When orthorhombic Hf3Pt2B4 (space group Immm) is calculated with DFT-r2SCAN, the magnetic moment per formula unit is 0.00 μB. We ran DFT-r2SCAN on orthorhombic Co2Ni2BeB4 (space group Immm) and found that its magnetic moment per formula unit is 0.00 μB. When trigonal BeB2C4N2 (space group P-3m1) is calculated with r2SCAN+rVV10, the magnetic moment per formula unit is 0.00 μB. When tetragonal MgCdS2 (space group P-4m2) is calculated with r2SCAN+rVV10, the magnetic moment per formula unit is 0.00 μB.